Calculated properties

[r²SCAN] Rh₂AuSn₄ (R-3m): bare Drude plasma energy = 5.87 eV, lowest principal unscreened plasma frequency = 4.32 eV, lowest plasmon energy = 14.88 eV, −ε_1/ε_2 at 633 nm = 0.04, solar absorptance α_s (opaque) = 39 %, VLT (10 nm film) = 28 %
[SevenNet-0 (machine-learned potential)] Zr2CoNi (P21/m): formation energy from the elements = -0.38 eV/atom
[r2SCAN+rVV10] BiAlSeCl₄ (I-4): energy above the hull (EAH) = 5 meV/atom, cohesive energy E_c = 3.44 eV/atom, ρ_calc = 3.82 g/cc, spin-orbit-corrected formation energy per atom = -1.367 eV/atom
[r²SCAN] NaP (P2₁2₁2₁): longitudinal e_max = 0.05 C/m², absolute hydrostatic piezoelectric constant d_h = 0.0 pC/N, largest squared thickness coupling factor = 0.1 %, maximum TSM electromechanical coupling k² = 2.2 %, maximum e_31,f of a clamped film = 0.37 C/m², largest piezoelectric energy harvesting (PEH) figure of merit = 1.1 GPa
[r2SCAN+rVV10] Pa-3 ZnSe₂(100) with a Fm-3m NbC(100) overlayer: shortest nearest-neighbour distance across the interface = 2.79 angstrom, interface dipole (ID) = -0.55 eV
[rVV10] skippenite (Bi₂Se₂Te) (R-3m), under +2.4% shear between [1-100] and [11-20]: lowest zone-center optical phonon frequency (negative if imaginary) = 39.80 cm⁻¹
[r2SCAN+U] NaPuO(AsO4) (C2/c): m(Pu) = 3.48 μ_B
[r²SCAN] MgZrAl (P-62m): plasma frequency = 2.47 eV, Fermi velocity v_F (rms) = 2.66 ×10⁵ m/s, ρ_0 × λ = 27.2 ×10⁻¹⁶ Ω m², minimum unscreened plasma frequency = 1.22 eV, largest principal plasma frequency = 3.92 eV, ρλ along the most favorable axis = 11.5 ×10⁻¹⁶ Ω m²